{"formula": "Rb2SnI5", "sg": "Cm", "xc": "r²SCAN+rVV10", "energy above the convex hull [meV/atom]": 93, "crystal binding energy relative to isolated atoms [eV/atom]": 2.56, "total DOS at the Fermi energy [per eV per atom]": 0.21, "unenhanced Sommerfeld coefficient γ [mJ/(mol K²)]": 4.08, "density [g/cm³]": 3.92, "ΔE_f with SOC [eV/atom]": -1.003}
{"formula": "SrIn2Se2S2", "sg": "#66", "xc": "r²SCAN+rVV10", "phonon contribution to the entropy (T = 50 K) [J/(mol K)]": 39.9, "phonon contribution to the entropy (T = 100 K) [J/(mol K)]": 102.9, "phonon contribution to the entropy (T = 200 K) [J/(mol K)]": 198.1, "phonon contribution to the entropy (T = 298 K) [J/(mol K)]": 261.8, "phonon contribution to the entropy (T = 600 K) [J/(mol K)]": 380.1, "phonon contribution to the entropy (T = 1000 K) [J/(mol K)]": 468.3}
{"formula": "LaCuO2", "sg": "#194", "xc": "r²SCAN", "constant-volume heat capacity at 50 K [J/(mol K)]": 23.6, "constant-volume heat capacity at 100 K [J/(mol K)]": 47.2, "constant-volume heat capacity at 200 K [J/(mol K)]": 72.4, "constant-volume heat capacity at 298 K [J/(mol K)]": 84.0, "constant-volume heat capacity at 600 K [J/(mol K)]": 94.8, "constant-volume heat capacity at 1000 K [J/(mol K)]": 98.0}
{"formula": "Zr6AuGa", "sg": "#200", "xc": "r²SCAN", "energy above the convex hull [meV/atom]": 19, "crystal binding energy relative to isolated atoms [eV/atom]": 5.42, "total DOS at the Fermi energy [per eV per atom]": 0.93, "unenhanced Sommerfeld coefficient γ [mJ/(mol K²)]": 17.52, "density [g/cm³]": 8.15, "ΔE_f with SOC [eV/atom]": -0.383}
{"formula": "C8H12S2", "sg": "#64", "xc": "r²SCAN+rVV10", "constant-volume heat capacity at 50 K [J/(mol K)]": 44, "constant-volume heat capacity at 100 K [J/(mol K)]": 84, "constant-volume heat capacity at 200 K [J/(mol K)]": 139, "constant-volume heat capacity at 298 K [J/(mol K)]": 191, "constant-volume heat capacity at 600 K [J/(mol K)]": 323, "constant-volume heat capacity at 1000 K [J/(mol K)]": 414}
{"formula": "Co3Ni4Ir2", "sg": "#12", "xc": "r²SCAN", "energy above the convex hull [meV/atom]": 28, "crystal binding energy relative to isolated atoms [eV/atom]": 5.22, "total DOS at the Fermi energy [per eV per atom]": 0.76, "unenhanced Sommerfeld coefficient γ [mJ/(mol K²)]": 16.11, "density [g/cm³]": 12.62, "ΔE_f with SOC [eV/atom]": 0.003}
{"formula": "LuTiTaO6", "sg": "#33", "xc": "r²SCAN, quasi-harmonic to first order, at constant pressure, with the electrons' part, if any", "heat capacity at constant pressure at 300 K (r2SCAN) [J/(mol K)]": 171.9}
{"formula": "V2NiCuSi2", "sg": "#26", "case": "double counting: fixed, bands: pbesol, kelvin: 600", "xc": "PBEsol+DMFT at 600 K with a fixed double counting", "relative DMFT spectral weight of the magnetic ions at the poorer gap edge (taken as 0 for no gap or a gap set by a wide band) [%]": 0.00, "electronic heat capacity coefficient by DMFT [mJ/(mol K²)]": 12.6}
{"formula": "CoHf3S6", "sg": "#148", "xc": "r²SCAN", "energy above the convex hull [meV/atom]": 57, "crystal binding energy relative to isolated atoms [eV/atom]": 5.72, "total DOS at the Fermi energy [per eV per atom]": 0.31, "unenhanced Sommerfeld coefficient γ [mJ/(mol K²)]": 7.3, "density [g/cm³]": 6.73, "ΔE_f with SOC [eV/atom]": -1.564}
{"formula": "Y3Mg3ZnGa2", "sg": "#189", "xc": "r²SCAN", "energy above the convex hull [meV/atom]": 0.0, "crystal binding energy relative to isolated atoms [eV/atom]": 3.26, "total DOS at the Fermi energy [per eV per atom]": 0.39, "unenhanced Sommerfeld coefficient γ [mJ/(mol K²)]": 8.28, "density [g/cm³]": 4.48}
{"formula": "Ta2CrIr", "sg": "P4/mmm", "case": "-1.2% biaxial strain in the (001) plane", "xc": "PBEsol+DMFT", "Sommerfeld constant [mJ/(mol K²)]": 6.624}
{"formula": "Ba2FeAs2", "sg": "#72", "xc": "r²SCAN+rVV10", "energy above the convex hull [meV/atom]": 61, "crystal binding energy relative to isolated atoms [eV/atom]": 4.09, "total DOS at the Fermi energy [per eV per atom]": 0.08, "unenhanced Sommerfeld coefficient γ [mJ/(mol K²)]": 0.90, "density [g/cm³]": 5.38}
{"formula": "CrB-type VB", "sg": "Cmcm", "xc": "PBEsol+DMFT", "Sommerfeld constant [mJ/(mol K²)]": 1.778}
{"formula": "Li3MnO4", "sg": "Pmn21", "xc": "r²SCAN+U", "phonon contribution to the entropy (T = 50 K) [J/(mol K)]": 4.8, "phonon contribution to the entropy (T = 100 K) [J/(mol K)]": 23.2, "phonon contribution to the entropy (T = 200 K) [J/(mol K)]": 74.4, "phonon contribution to the entropy (T = 298 K) [J/(mol K)]": 124.0, "phonon contribution to the entropy (T = 600 K) [J/(mol K)]": 238.4, "phonon contribution to the entropy (T = 1000 K) [J/(mol K)]": 334.4}
{"formula": "Ba2IrGa2", "sg": "#166", "xc": "r²SCAN+rVV10", "energy above the convex hull [meV/atom]": 66, "crystal binding energy relative to isolated atoms [eV/atom]": 4.08, "total DOS at the Fermi energy [per eV per atom]": 0.71, "unenhanced Sommerfeld coefficient γ [mJ/(mol K²)]": 8.40, "density [g/cm³]": 6.50, "ΔE_f with SOC [eV/atom]": -0.452}
{"formula": "non-crystalline Bi0.66Nb0.34O1.84", "xc": "r²SCAN+rVV10", "remark": "a learned potential made the glass", "phonon contribution to the entropy at 300 K [k_B per atom]": 3.12, "zero-point vibrational energy [meV/atom]": 57.4}
{"formula": "Ti4Sb3", "sg": "#220", "xc": "r²SCAN, harmonic", "ratio of the frequencies just above and just below the lowest phonon gap in r2SCAN (1 for a gapless spectrum)": 1.14, "zero-point vibrational energy (ZPVE) from the r2SCAN meta-GGA [meV/atom]": 30.3, "r2SCAN phonon entropy S_ph(298 K) [J/(mol K)]": 236.6}
{"formula": "Sc8Ru2In", "sg": "Imm2", "xc": "r²SCAN", "energy above the convex hull [meV/atom]": 49, "crystal binding energy relative to isolated atoms [eV/atom]": 4.66, "total DOS at the Fermi energy [per eV per atom]": 0.71, "unenhanced Sommerfeld coefficient γ [mJ/(mol K²)]": 18.5, "density [g/cm³]": 4.78}
{"formula": "MoPtPdCu", "sg": "#216", "case": "constrained to the CoPtPdCu lattice", "xc": "PBEsol+DMFT", "Sommerfeld constant [mJ/(mol K²)]": 12.352}
{"formula": "RuP2O7", "sg": "#2", "xc": "r²SCAN", "phonon contribution to the entropy (T = 50 K) [J/(mol K)]": 8, "phonon contribution to the entropy (T = 100 K) [J/(mol K)]": 32, "phonon contribution to the entropy (T = 200 K) [J/(mol K)]": 90, "phonon contribution to the entropy (T = 298 K) [J/(mol K)]": 144, "phonon contribution to the entropy (T = 600 K) [J/(mol K)]": 274, "phonon contribution to the entropy (T = 1000 K) [J/(mol K)]": 389}
{"formula": "NbRhGa", "sg": "#187", "xc": "r²SCAN", "energy above the convex hull [meV/atom]": 54, "crystal binding energy relative to isolated atoms [eV/atom]": 5.48, "total DOS at the Fermi energy [per eV per atom]": 0.41, "unenhanced Sommerfeld coefficient γ [mJ/(mol K²)]": 2.91, "density [g/cm³]": 9.63}
{"formula": "LaRu2CP", "sg": "Cmcm", "xc": "PBEsol+DMFT", "Sommerfeld constant [mJ/(mol K²)]": 4.390}
{"formula": "non-crystalline silicon calcium yttrium oxynitride (Ca/(Si+Ca+Y) = 0.17, Y/(Si+Ca+Y) = 0.11, N/(N+O) = 0.33)", "xc": "r²SCAN+rVV10", "remark": "a learned potential made the glass", "phonon contribution to the entropy at 300 K [k_B per atom]": 1.76, "zero-point vibrational energy [meV/atom]": 95.7}
{"formula": "Rb2In3", "sg": "#139", "xc": "r²SCAN", "constant-volume heat capacity at 50 K [J/(mol K)]": 86.5, "constant-volume heat capacity at 100 K [J/(mol K)]": 111.0, "constant-volume heat capacity at 200 K [J/(mol K)]": 121.0, "constant-volume heat capacity at 298 K [J/(mol K)]": 123.0, "constant-volume heat capacity at 600 K [J/(mol K)]": 124.5, "constant-volume heat capacity at 1000 K [J/(mol K)]": 124.5}